Calculations on Nb5Si3 (P63/mcm) with r2SCAN yield a conventional cell volume (16 atoms) of 259.7 Å³.
Calculations on SrZn3Al (I4mm) with r2SCAN yield a cell volume (10 atoms) of 205.0 Å³.
With r²SCAN+rVV10, we obtain for Li3SrAlS4 (P21/m) a unit cell volume (Z = 2) of 383.8 Å³.
Calculations on CGe12Si3 (P3m1) with LDA yield a cell volume (Z = 1) of 320.6 Å³.
Calculations on Be2Zn3S3Te2 (R3m) with PBEsol yield a unit cell volume (hexagonal axes) of 611.2 Å³, a number of atoms in the cell of 30 and a volume per atom of 20.37 Å³.
With MS0, we obtain for CaMg2Au2 (I4/mmm) a unit cell volume of 221.5 Å³ and a number of formula units Z of 2.
With vdW-DF2, we obtain for Co2MnSn (Fm-3m) a unit cell volume (16 atoms) of 230.9 Å³.
Calculations on FeCo2NiN (P4/mmm) with r2SCAN yield a conventional cell volume of 51.56 Å³, a number of formula units Z of 1 and a volume per atom of 10.31 Å³.